Calculations on Ho2SiAt2 in R-3m with r2SCAN+rVV10 (remark: 4f levels left out) yield an energy above the convex hull of 0.0 meV per atom, a theoretical density of 7.83 g cm⁻³ and a ΔHf (incl. SOC) of -1.088 eV atom⁻¹.
With r2SCAN meta-GGA, we obtain for BaZnBi2 in I4/mmm an incompressibility of 36 GPa.
With r2SCAN meta-GGA, we obtain for Hf4La3N4 in P-3m1 (remark: the magnetic order is undecided) a maximum local moment m_max of 0.14 Bohr magnetons, a magnetization of 0.01 T, an unsigned degree of spin polarisation at EF of 2 % and a min(E_non-FM) − EFM of -1.8 meV per magnetic atom.
With GGA-PBEsol, we obtain for AsIn4NP2 in P3m1 an elastic constant C44 of 24.57 GPa, a Poisson's ratio (Voigt–Reuss–Hill average) of 0.324, a Vickers hardness (empirical model) of 4.213 GPa, a longitudinal wave velocity of the polycrystalline aggregate of 4.451 km s⁻¹, a polycrystalline shear wave velocity of 2.271 km s⁻¹ and a θD from elastic constants of 264.8 K.
Calculations on PtSi2Sr in Cmcm with r2SCAN meta-GGA yield a shortest Pt–Si bond length of 2.42 angstrom and a shortest Sr–Si bond length of 3.22 angstrom.
With r2SCAN meta-GGA, we obtain for L12 HfIr3 a DOS(EF) of 0.66 per eV per atom.
Calculations on OS3Zn4 in P-43m with r2SCAN meta-GGA yield a dimensionless Fröhlich coupling strength for electrons of 0.604, an electron polaron binding energy Ep of 29 meV, an electron-polaron mass m_pol of 0.22 m_e, a Fröhlich α (holes) of 1.27, a binding energy of the hole polaron of 62 meV and a m* (hole polaron) of 1.2 m_e.
With PET-MAD-S 1.6 (machine-learned potential), we obtain for Y3InN2 in P63/mmc (at 4 GPa) a volume per atom of 18.2 A^3/atom.